DFT results

compound & space group & theory & result \\
\hline
Hf1 O8 P2 Sn1 & C2/m & r²SCAN & cell volume (Z = 2) 333.8 Å³; volume per atom 13.91 Å³ \\
Hf5 N8 Sn1 & F-43m & GGA-PBEsol & cell volume 732.2 Å³; number of atoms in the cell 56 \\
ZnTi2O4 & Cmcm & GFN1-xTB (tight binding) & cell volume (Z = 4) 298.5 Å³ \\
low quartz (SiO2) & - & MACE-MPA-0+D3(BJ) (machine-learned potential) & cell volume (Z = 3) 113.8 Å³; volume per atom 12.65 Å³ \\
Cr2 O5 P1 & I41/amd & GGA-PBE & cell volume 362.2 Å³; number of atoms in the cell 32; volume per atom 11.32 Å³ \\
Al5 Ni1 Pt2 Ru2 & P4/mmm & GGA-PBEsol & cell volume 133.0 Å³; number of formula units Z 1 \\
S2 Se6 Sn3 Ta1 & P2/m & r2SCAN+D3(BJ) & cell volume 300.0 Å³; number of atoms in the cell 12; volume per atom 25.00 Å³ \\
Li1 Na1 O6 Ta2 & Pmm2 & GGA-PBE & cell volume 126.9 Å³; number of formula units Z 1 \\